Simulation summary

Calculations on InBNSb (P3m1) with DFT (PBEsol) yield a unit cell volume (Z = 1) of 68.55 Å³ and a volume per atom of 17.14 Å³.
Calculations on In4B2Sb3As3 (P-4m2) with DFT (r2SCAN) yield a unit cell volume (Z = 1) of 310.1 Å³.
With SevenNet-l3i5 (machine-learned potential), we obtain for zirconium disilicide (P2_1/m) a unit cell volume (Z = 2) of 101.2 Å³ and a volume per atom of 16.86 Å³.
Calculations on RbK3Te4 (Pmm2) with r2SCAN+rVV10 yield a unit cell volume of 355.7 Å³ and a number of formula units Z of 1.
Calculations on In2SeS (P63mc) with PBE+D3(BJ) yield a unit cell volume of 223.4 Å³, a number of formula units Z of 2 and a volume per atom of 27.92 Å³.
Calculations on EuTiO3 (I4/mcm) with DFT (r2SCAN) yield a unit cell volume of 235.7 Å³, a number of atoms in the cell of 20 and a volume per atom of 11.79 Å³.
Calculations on LuCuGa (P6_3/mmc) with BEEF-vdW yield a unit cell volume (Z = 2) of 111.8 Å³.
With DFT (r2SCAN), we obtain for uranium tetraboride (P4/mbm) a unit cell volume (Z = 4) of 202.0 Å³.
With DFT (r2SCAN), we obtain for Ba6Sr2MgCa3 (Imm2) a unit cell volume of 1256 Å³ and a number of formula units Z of 2.
Calculations on CsLuTiO4 (P4/nmm) with hybrid DFT (HSE06) yield a unit cell volume (14 atoms) of 221.1 Å³.
Calculations on Mg2FeReO6 (R3) with r2SCAN+U yield a unit cell volume (hexagonal axes) of 311.7 Å³ and a number of atoms in the cell of 30.
With CHGNet 0.3.0 (machine-learned potential), we obtain for Ca6TiO8 (Fm-3m) a unit cell volume of 859.1 Å³ and a number of atoms in the cell of 60.
With DFT (r2SCAN), we obtain for chalcopyrite CuBS2 a unit cell volume (16 atoms) of 224.8 Å³.
Calculations on AlPd6Au (P4/mmm) with DFT (PBEsol) yield a unit cell volume of 117.7 Å³ and a number of atoms in the cell of 8.
With HSE06+D3, we obtain for gold monosulfide (C2/m) a unit cell volume of 181.0 Å³, a number of atoms in the cell of 8 and a volume per atom of 22.62 Å³.
Calculations on Nb3Co2NiSi3 (P3m1) with DFT (PBEsol) yield a unit cell volume of 133.7 Å³, a number of atoms in the cell of 9 and a volume per atom of 14.86 Å³.
Calculations on NbW4MoC6 (P-6m2) with DFT (PBEsol) yield a unit cell volume of 125.0 Å³ and a number of formula units Z of 1.
With DFT (r2SCAN), we obtain for ScHfPdAu (F-43m) a unit cell volume (16 atoms) of 299.5 Å³.
With r2SCAN+rVV10, we obtain for YZrAsS5 (P21) a unit cell volume of 658.2 Å³ and a number of formula units Z of 4.
With DFT (PBEsol), we obtain for GeTiO4 (Pmc21) (remark: doubtful: two programs disagree under PBEsol) a unit cell volume of 161.0 Å³ and a number of formula units Z of 2.
With DFT (PBE), we obtain for ordered Na0.75Rb0.25F (Pm-3m) a unit cell volume of 133.8 Å³, a number of atoms in the cell of 8 and a volume per atom of 16.72 Å³.
With PBE+D3, we obtain for B2 LuIr a unit cell volume (2 atoms) of 36.70 Å³.
Calculations on Sc2Hf2Pd9Pt3 (I4/mmm) with DFT (r2SCAN) yield a unit cell volume (Z = 2) of 505.2 Å³.
Calculations on Sr2LaBiO6 (P4/mmm) with MACE-MPA-0 (machine-learned potential) yield a unit cell volume (Z = 1) of 174.5 Å³.
With r2SCAN+rVV10+SOC, we obtain for ZrTaSe2Te2 (P-3m1) a unit cell volume (Z = 1) of 157.6 Å³.
With r2SCAN+rVV10, we obtain for C19H14FN3O3 (P-1) a unit cell volume of 774.4 Å³ and a number of atoms in the cell of 80.
Calculations on Li7SbO6 (R3) with DFT (PBEsol) yield a unit cell volume (hexagonal axes) of 387.8 Å³, a number of atoms in the cell of 42 and a volume per atom of 9.232 Å³.
Calculations on hexagonal close-packed osmium with DFT (LDA) yield a unit cell volume (2 atoms) of 27.38 Å³ and a volume per atom of 13.69 Å³.
Calculations on Zn4Se2STe (Pm) with DFT (PBEsol) yield a unit cell volume of 182.5 Å³ and a number of formula units Z of 1.
With DFT (PBEsol), we obtain for NbIr2 (Cmcm) a unit cell volume of 180.1 Å³ and a number of atoms in the cell of 12.
Calculations on LiZrCd2 (Fm-3m) with DFT (r2SCAN) yield a unit cell volume of 318.4 Å³ and a number of atoms in the cell of 16.
With RPBE, we obtain for CaTe2O5 (P21/c) a unit cell volume (Z = 4) of 643.2 Å³.